Simulation summary

| Crystal | Space group | Theory | Result |
|---|---|---|---|
| intermetallic TaCoIr2 | I-4m2 | r²SCAN | unit cell volume (Z = 2) 111.8 Å³; volume per atom 13.98 Å³ |
| TiMoAs2 (titanium molybdenum arsenide) | Pmc2_1 | r²SCAN | unit cell volume 133.7 Å³; number of atoms in the cell 8 |